Simulation summary

* InGa<sub>3</sub>AsBi<sub>3</sub> (space group Amm2): r²SCAN+rVV10 volume of the unit cell 489.5 Å³, number of atoms in the cell 16
* Ti2SnRu3O12 (space group I41md): r²SCAN+U cell volume V (72 atoms) 779.8 Å³, volume per atom 10.83 Å³
* Ba<sub>4</sub>PbBi<sub>2</sub>HfO<sub>12</sub> (space group R-3): r2SCAN conventional cell volume (hexagonal axes, Z = 3) 952.8 Å³
* Zn<sub>2</sub>TiO<sub>4</sub> (space group P-3m1): HSE06 unit cell volume 161.6 Å³, number of formula units Z 2
* RbPt<sub>2</sub>B<sub>2</sub> (space group C2/m): r2SCAN cell volume V 211.8 Å³, number of formula units Z 2
* Hf<sub>3</sub>TaNb<sub>2</sub>Au<sub>2</sub> (space group I4mm): r2SCAN unit-cell volume (16 atoms) 304.3 Å³, volume per atom 19.02 Å³
* Ir<sub>2</sub>Au<sub>3</sub> (space group P4/nmm): PBEsol unit cell volume 1261 Å³, number of atoms in the cell 80
* RuPdPt4 (space group P4/mmm): r2SCAN unit cell volume 89.40 Å³, number of atoms in the cell 6, volume per atom 14.90 Å³
* La<sub>2</sub>NiBi (space group Pnma): r²SCAN+rVV10 volume of the conventional unit cell 459.2 Å³, number of formula units Z 4, volume per atom 28.70 Å³
* fcc Ir (space group Fm-3m): LDA unit cell volume 55.91 Å³, number of atoms in the cell 4
* InSnBi (space group F-43m): rMS-RPBEl unit-cell volume 402.6 Å³, number of atoms in the cell 12
* Ga3AlP4 (space group P-4m2): optB88-vdW unit-cell volume 166.3 Å³, number of formula units Z 1
* BaFe2Se3 (space group Pnma): optB86b-vdW cell volume 560.6 Å³, number of formula units Z 4
* Ta3Mo3Al2C4 (space group P-3m1): HSE06 unit-cell volume 151.9 Å³, number of formula units Z 1, volume per atom 12.66 Å³
* Cs<sub>2</sub>CuBiF<sub>6</sub> (space group P4/mmm): PBE volume of the unit cell 212.3 Å³, number of atoms in the cell 10
* BeCO<sub>3</sub> (space group P4<sub>1</sub>22): r2SCAN unit cell volume (20 atoms) 202.2 Å³
* Lu<sub>10</sub>Mo<sub>3</sub>Fe<sub>15</sub>CoAl (space group R3m): r2SCAN unit cell volume (hexagonal axes, Z = 3) 1472 Å³
* Al2Hf3N5 (space group P3m1): r2SCAN unit cell volume (Z = 8) 895.2 Å³
* SnVGe<sub>2</sub> (space group Pmc2<sub>1</sub>): PBEsol unit cell volume (Z = 2) 158.8 Å³, volume per atom 19.85 Å³
* LaMgAgGa (space group F-43m): r2SCAN cell volume 368.3 Å³, number of formula units Z 4, volume per atom 23.02 Å³
* NaCl-type BaO: HSE06 cell volume 169.3 Å³, number of formula units Z 4
* Al4SbAs3 (space group P21): HSE06 cell volume 357.9 Å³, number of formula units Z 2, volume per atom 22.37 Å³
* ThRhPtSi (space group Cmcm): r2SCAN cell volume V 303.8 Å³, number of formula units Z 4
* Fe<sub>6</sub>PdPt<sub>3</sub>Ni<sub>4</sub> (space group P1): PBEsol unit-cell volume 171.6 Å³, number of formula units Z 1, volume per atom 12.26 Å³
* ScIn<sub>2</sub>N<sub>3</sub> (space group P-3m1): MACE-MPA-0 (machine-learned potential) volume of the unit cell (6 atoms) 75.00 Å³
* AlNbO<sub>4</sub> (space group P2<sub>1</sub>/c): PBEsol volume of the conventional unit cell 124.2 Å³, number of atoms in the cell 12
* IrNiGeSi (space group P4mm): PBE cell volume (4 atoms) 54.68 Å³, volume per atom 13.67 Å³
* Sr2Ca3Bi2O2 (space group P-4m2): r²SCAN0 unit cell volume (9 atoms) 234.3 Å³
* Y<sub>2</sub>Au<sub>2</sub>Al (space group Cmmm): HSE06 unit cell volume (10 atoms) 225.3 Å³
* Cu<sub>2</sub>Mg<sub>2</sub>O<sub>3</sub> (space group P-4m2): r2SCAN cell volume (77 atoms) 768.5 Å³, volume per atom 9.980 Å³
* Y<sub>3</sub>AuNiCuAl<sub>3</sub> (space group P-6): optB86b-vdW volume of the conventional unit cell (Z = 1) 172.9 Å³
* Zn<sub>2</sub>SeO (space group P-4m2): PBEsol+U cell volume V 121.6 Å³, number of atoms in the cell 8